Crystal & Space group & Method & Remark & Result \\
\hline
cubic Ca6Fe7V3O24 & I-43d & r²SCAN+U & - & unit-cell volume 1936 Å³; number of atoms in the cell 160 \\
trigonal ditungsten carbide & P-31m & r²SCAN & - & unit-cell volume 112.1 Å³; number of atoms in the cell 9 \\
trigonal KLiCdSe2 & P3m1 & TM & doubtful: the cell isn't fully relaxed & unit-cell volume 128.0 Å³; number of atoms in the cell 5 \\
rhombohedral platinum(II) bromide & R-3m & r²SCAN+rVV10 & - & unit-cell volume (hexagonal axes) 1456 Å³; number of formula units Z 18 \\
rhombohedral silver sulfide & R-3m & r²SCAN+D4 & - & unit-cell volume (hexagonal axes) 411.7 Å³; number of formula units Z 6; volume per atom 22.87 Å³ \\
orthorhombic Pt6Cu5Sn & Immm & r²SCAN+rVV10 & - & unit-cell volume 335.0 Å³; number of atoms in the cell 24 \\
triclinic NaTaMoO6 & P1 & r²SCAN+U & - & unit-cell volume (18 atoms) 229.0 Å³ \\
orthorhombic ordered W0.5Mo0.5Pt & Pmmm & optB88-vdW & - & unit-cell volume (4 atoms) 62.21 Å³ \\
CaSn2(BO3)2 & P-3 & r²SCAN & - & unit-cell volume (11 atoms) 172.4 Å³ \\
orthorhombic Ta3Mo5 & Imm2 & PET-OMAD-S (machine-learned potential) & - & unit-cell volume 257.4 Å³; number of formula units Z 2 \\
rhombohedral InAl4Bi2Sb3 & R3m & HSE06+D3 & - & unit-cell volume (hexagonal axes, Z = 3) 903.0 Å³; volume per atom 30.10 Å³ \\
orthorhombic FeMoB2 & Amm2 & r²SCAN & - & unit-cell volume 75.18 Å³; number of formula units Z 2 \\
TaNbCu3In3 & P4mm & LDA & - & unit-cell volume (8 atoms) 131.1 Å³ \\
trigonal NaLiBe2As2 & P-3m1 & GGA-PBEsol & - & unit-cell volume 100.2 Å³; number of formula units Z 1; volume per atom 16.69 Å³ \\
rhombohedral GaAlV2O6 & R3 & r²SCAN+U & - & unit-cell volume (hexagonal axes) 289.8 Å³; number of formula units Z 3 \\
Cs3Tl2NpBr9 & P-3m1 & r²SCAN+rVV10 & - & unit-cell volume (15 atoms) 644.4 Å³ \\
Ca4PSe2Cl & I4/mmm & GGA-PBEsol & - & unit-cell volume 396.8 Å³; number of atoms in the cell 16 \\
trigonal Ga3AlSbAs3 & P3m1 & GGA-PBEsol & - & unit-cell volume 193.5 Å³; number of formula units Z 1 \\
trigonal Mo2Ru & P-3m1 & GGA-PBEsol & - & unit-cell volume 88.70 Å³; number of atoms in the cell 6 \\
KAgF6 & R-3m & SCAN+rVV10 & - & unit-cell volume (hexagonal axes) 336.0 Å³; number of formula units Z 3 \\
AgAu4InSn2 & Pmm2 & r²SCAN & doubtful: it relaxed to a cell whose proportions differ from the given one's by over 8% & unit-cell volume (8 atoms) 167.9 Å³ \\
monoclinic K6Co2O7 & P2_1/c & r²SCAN+U & - & unit-cell volume 542.7 Å³; number of atoms in the cell 30 \\
orthorhombic Sr2Zn3Ge & Pmm2 & AM05 & - & unit-cell volume 146.9 Å³; number of atoms in the cell 6; volume per atom 24.49 Å³ \\
orthorhombic MnAlF5 & Immm & GGA-PBEsol & - & unit-cell volume 170.8 Å³; number of atoms in the cell 14 \\